DFT results

Calculations on Ti₂NbWC₄ (space group P6₃/mmc) with r2SCAN meta-GGA yield a cell volume of 166.4 Å³ and a number of formula units Z of 2.
With PET-OMat-S (machine-learned potential), we obtain for Pt₃Ni₄ (space group R3m) a cell volume (hexagonal axes) of 276.7 Å³ and a number of atoms in the cell of 21.
With PBE+D3(BJ), we obtain for γ-indium(II) selenide a cell volume (hexagonal axes, 12 atoms) of 351.8 Å³.
Calculations on NiCo₃ (space group P4/mmm) with vdW-DF2 yield a cell volume of 94.62 Å³ and a number of formula units Z of 2.
Calculations on NbCoGe (space group Pnma) with DFT (PBEsol) yield a cell volume (12 atoms) of 164.7 Å³.
Calculations on CaMn2N3 (space group Cmcm) with DFT (PBEsol) yield a cell volume (Z = 4) of 300.1 Å³ and a volume per atom of 12.51 Å³.
With r²SCAN+rVV10, we obtain for 2H-tungsten(IV) telluride (space group P6₃/mmc) a cell volume of 154.2 Å³ and a number of formula units Z of 2.
With PET-MAD-S 1.6 (machine-learned potential), we obtain for WPtGe (space group Pnma) a cell volume of 181.4 Å³, a number of formula units Z of 4 and a volume per atom of 15.12 Å³.